Calculated properties

We ran DFT-r2SCAN on BaTe₂ in I4/mcm, #140 and found that its unit cell volume is 474.5 Å³ and its number of formula units Z is 4.
We ran DFT-PBEsol on Rh₂Pt in Cmcm, #63 and found that its unit cell volume (12 atoms) is 168.9 Å³ and its volume per atom is 14.07 Å³.
We ran DFT-r2SCAN on LuAs2P3 in P21/m and found that its unit cell volume is 251.0 Å³, its number of formula units Z is 2 and its volume per atom is 20.92 Å³.
When Re2GaC in P63/mmc is calculated with DFT-PBEsol, the unit cell volume is 98.37 Å³ and the number of formula units Z is 2.
When InPt₇Ca₂P₃ in I4̄m2, #119 is calculated with DFT-r2SCAN, the unit cell volume (26 atoms) is 445.9 Å³.
When Co₃Ca in R3̄m, #166 is calculated with DFT-r2SCAN, the unit cell volume (hexagonal axes) is 535.7 Å³ and the number of formula units Z is 9.
We ran DFT-r2SCAN on Os₄Sm₃Ge₁₃ in Pm3̄n, #223 and found that its unit cell volume (40 atoms) is 748.8 Å³.
When VHf₃Co₄ in Im3̄m, #229 is calculated with r2SCAN-L, the unit cell volume is 239.8 Å³, the number of atoms in the cell is 16 and the volume per atom is 14.99 Å³.
We ran vdW-DF3-opt2 on CdMgTe₂ in P4̄m2, #115 and found that its unit cell volume is 137.3 Å³ and its number of formula units Z is 1.
We ran DFT-r2SCAN on Cs₂HBr in R3̄m, #166 and found that its unit cell volume (hexagonal axes) is 488.8 Å³ and its number of formula units Z is 3.
We ran DFT-r2SCAN on CaFeO₅P in P2₁/c, #14 and found that its unit cell volume (32 atoms) is 472.0 Å³.
When PtK₂As₂ in Cmcm, #63 is calculated with DFT-r2SCAN, the unit cell volume is 563.0 Å³ and the number of formula units Z is 4.
When Ga7N2P3As2 in Cm is calculated with DFT-PBEsol, the unit cell volume is 499.6 Å³ and the number of atoms in the cell is 28.
When Sn₆H₁₈F₂N₂Pd in C2/m, #12 is calculated with r2SCAN+rVV10+SOC, the unit cell volume is 881.0 Å³, the number of formula units Z is 2 and the volume per atom is 15.19 Å³.
We ran DFT-r2SCAN on Re₂CaBa₃N₆ in P3̄m1, #164 and found that its unit cell volume is 248.3 Å³ and its number of formula units Z is 1.
We ran DFT-r2SCAN on Sn₄Pt₃ in C2/m, #12 and found that its unit cell volume (14 atoms) is 292.9 Å³.
When GeSiC₂ in P4̄m2, #115 is calculated with DFT (LDA), the unit cell volume is 44.08 Å³, the number of formula units Z is 1 and the volume per atom is 11.02 Å³.
When Pt₃Th in P6₃/mmc, #194 is calculated with DFT-r2SCAN, the unit cell volume (8 atoms) is 150.7 Å³.
We ran DFT-PBE on ZrCo3B2 in P6/mmm and found that its unit cell volume (6 atoms) is 62.00 Å³.
When Sn₃Sb in P4/mmm, #123 is calculated with r2SCAN+rVV10, the unit cell volume (4 atoms) is 113.2 Å³.
We ran r2SCAN+rVV10 on Ga₃In₃Zn₄As₆Te₄ in P1, #1 and found that its unit cell volume (20 atoms) is 527.6 Å³.
When RhPtBi3Sb in C2/m is calculated with DFT-r2SCAN, the unit cell volume (Z = 4) is 607.9 Å³.
We ran PET-OMAD-S (machine-learned potential) on W₂Ta₂ZrHf in Pmma, #51 and found that its unit cell volume is 225.3 Å³ and its number of formula units Z is 2.
When In₂Au₄Rb in I4/mcm, #140 is calculated with DFT-PBEsol, the unit cell volume (Z = 4) is 644.9 Å³.
We ran PET-MAD-S 1.6 (machine-learned potential) on In₅P₂As₃ in R3m, #160 and found that its unit cell volume (hexagonal axes, 30 atoms) is 819.2 Å³.
When Ni₈La₃Sr in R3m, #160 is calculated with DFT-r2SCAN, the unit cell volume (hexagonal axes) is 586.8 Å³ and the number of formula units Z is 3.
When TiZrPb₂O₆ in Pmm2, #25 is calculated with BLYP (remark: doubtful: it relaxed to a cell whose proportions differ from the given one's by over 8%), the unit cell volume is 155.5 Å³, the number of atoms in the cell is 10 and the volume per atom is 15.55 Å³.
We ran DFT-PBE on Ta3Ru2Rh2Co5 in Pmm2 and found that its unit cell volume is 159.7 Å³, its number of formula units Z is 1 and its volume per atom is 13.30 Å³.
When BiSbS₂I₂ in Pmn2₁, #31 is calculated with DFT-r2SCAN, the unit cell volume is 387.6 Å³ and the number of formula units Z is 2.
When Ti3Se2S4 in C2/m is calculated with r2SCAN+D3(BJ), the unit cell volume (18 atoms) is 361.3 Å³.
We ran r2SCAN+U on YNiCoO4 in P21/m and found that its unit cell volume is 612.1 Å³ and its number of atoms in the cell is 56.
When MgCaSi in Pnma, #62 is calculated with r2SCAN+rVV10, the unit cell volume is 271.6 Å³ and the number of atoms in the cell is 12.